DFT results

formula, theory, result
Pd3In7 with 2/6 of the Pd sublattice occupied by Ni and 1/14 of the In sublattice by Sn, r2SCAN, volume change on forming from the elements -7.78 %; heat of formation -0.3712 eV/atom; energy above competing phases -0.0019 eV/atom
crystalline PtIn, r2SCAN, volume change on forming from the elements -9.27 %; heat of formation -110.2 kJ/mol; energy above competing phases 4.0 kJ/mol; Young's modulus 132 GPa; bulk modulus 146 GPa; shear modulus 49 GPa